Within r2SCAN+SOC, Cs2MnF2Cl4 (space group I4/mmm) (remark: other calculations of this phase find no net moment) is found to have a magnetic moment per formula unit of 3.00 μB.

Within r²SCAN, Ca₂CoCuN₂ (space group Pmmm) is found to have a magnetic moment per formula unit of 0.00 μB.

Lu3MgZrN5 (space group Cm) was studied in r²SCAN, where its magnetic moment per formula unit equals 0.00 μB.

Within HSE, Ruddlesden-Popper strontium orthotitanate (space group I4/mmm) is found to have a magnetic moment per formula unit of 0.00 μB.

Within GGA-PBE, tetragonal sodium borohydride (space group P4₂/nmc) is found to have a magnetic moment per formula unit of 0.00 μB.

Within r²SCAN, La₃EuO₄Se₂ (space group P3m1) (remark: the magnetic order is undecided) is found to have a magnetic moment per formula unit of 6.02 μB.

La₂NiHfO₆ (space group R3̄) was studied in r²SCAN (remark: not the ground state), where its magnetic moment per formula unit equals 2.0 μB.

Within r²SCAN, sodium chromate (space group P3̄m1) is found to have a magnetic moment per formula unit of 0.00 μB.

Within GGA-PBE, La₆Mn₂₃C (space group Fm3̄m) (remark: another spin order may be lower) is found to have a magnetic moment per formula unit of 33.48 μB.

Y3AgC (space group Pm-3m) was studied in r²SCAN, where its magnetic moment per formula unit equals 1.74 μB.

Within r2SCAN+U, Sr₂MnInO₅ (space group Ima2) (remark: the magnetic order is undecided) is found to have a magnetic moment per formula unit of 4.00 μB.

Within HSE06+D3, SbSi₃Te₆ (space group P3̄1m) is found to have a magnetic moment per formula unit of 0.00 μB.

Within r²SCAN, Fe₄Sb₅O₁₃ (space group P1̄) (remark: not the ground state) is found to have a magnetic moment per formula unit of 19.00 μB.

monoclinic cupric oxide was studied in BEEF-vdW, where its magnetic moment per formula unit equals 0.00 μB.

Within mTASK, chalcopyrite AgFeSe₂ (space group I4̄2d) is found to have a magnetic moment per formula unit of 0.00 μB.

Ca2MgPuO6 (space group P21/c) was studied in r2SCAN+U, where its magnetic moment per formula unit equals 2.0 μB.

Within r2SCAN+U+rVV10, LiTl₂CrBr₆ (space group P2₁/c) is found to have a magnetic moment per formula unit of 0.00 μB.

Within r2SCAN+rVV10, CsRb4SnP3 (space group P21/c) is found to have a magnetic moment per formula unit of 0.00 μB.

WSiO₄ (space group C2/m) was studied in GGA-PBEsol, where its magnetic moment per formula unit equals 0.00 μB.

orthorhombic palladium monogermanide was studied in GGA-PBEsol, where its magnetic moment per formula unit equals 0.00 μB.

Within r2SCAN+rVV10, FeVReO₆ (space group P4̄2₁m) is found to have a magnetic moment per formula unit of 0.00 μB.

Within r2SCAN+rVV10, Li₂UTe₃ (space group C2/m) is found to have a magnetic moment per formula unit of 2.00 μB.

Mo₂RuB₂ (space group P4/mnc) was studied in r²SCAN, where its magnetic moment per formula unit equals 0.00 μB.

Within r²SCAN, ZnSc4N3 (space group P63/mmc) is found to have a magnetic moment per formula unit of 0.29 μB.